Simulation summary

r2SCAN+rVV10 predicts that In2Bi (P63/mmc) has an occupied Bi 6p band centre relative to EF of -2.77 eV.

r2SCAN+rVV10 gives In2ZrNb2S6 (indium zirconium niobium sulfide) (R32, rhombohedral) an occupied S 3p band centre relative to EF of -3.61 eV.

DFT (r2SCAN) predicts that GaCu2TeSe2 (Cc, monoclinic) has an occupied Te 5s band centre relative to EF of -11.44 eV, an electron occupation of the 5p subshell per tellurium atom of 4.5, an occupied Te 5p band centre relative to EF of -2.89 eV, an electron occupation of the 4p subshell per selenium atom of 4.6 and an occupied Se 4p band centre relative to EF of -3.51 eV.

DFT (r2SCAN) gives LaNiCuAs2 (I-4m2) an occupied Cu 3d band centre relative to EF of -3.60 eV, an electron occupation of the 4s subshell per arsenic atom of 1.6, an occupied As 4s band centre relative to EF of -11.69 eV, an electron occupation of the 4p subshell per arsenic atom of 3.8 and an occupied As 4p band centre relative to EF of -3.92 eV.

DFT (r2SCAN) predicts that Tl2Mn3S6 (C2/m) has an occupied S 3p band centre relative to EF of -3.46 eV.

r2SCAN+rVV10 gives Sn6PoSe5 (C2/m, monoclinic) an occupied Se 4p band centre relative to EF of -3.60 eV.

r2SCAN+rVV10 gives C12H16AuS8 (P1, triclinic) an occupied S 3p band centre relative to EF of -3.97 eV.

r2SCAN+rVV10 gives La6AsSe2S3 (C2/m, monoclinic) an occupied As 4p band centre relative to EF of -2.64 eV, an electron occupation of the 4p subshell per selenium atom of 4.5, an occupied Se 4p band centre relative to EF of -4.29 eV, an electron occupation of the 3p subshell per sulfur atom of 4.5 and an occupied S 3p band centre relative to EF of -4.69 eV.

DFT (r2SCAN) predicts that LiYbAs (lithium ytterbium arsenide) (Pnma, orthorhombic) has an occupied As 4p band centre relative to EF of -3.29 eV.

DFT (r2SCAN) gives YbPdAs (ytterbium palladium arsenide) (P-62m, hexagonal) an occupied As 4s band centre relative to EF of -11.37 eV, an electron occupation of the 4p subshell per arsenic atom of 3.6 and an occupied As 4p band centre relative to EF of -3.37 eV.

r2SCAN+rVV10 predicts that Cm2SiI2 (P-3m1, trigonal) has an occupied I 5p band centre relative to EF of -3.44 eV.

r2SCAN+rVV10 predicts that Ba2AlBiAs (barium aluminum bismuth arsenide) (P21/m, monoclinic) has an occupied Bi 6p band centre relative to EF of -2.59 eV, an electron occupation of the 4s subshell per arsenic atom of 1.7, an occupied As 4s band centre relative to EF of -10.57 eV, an electron occupation of the 4p subshell per arsenic atom of 4.6 and an occupied As 4p band centre relative to EF of -2.36 eV.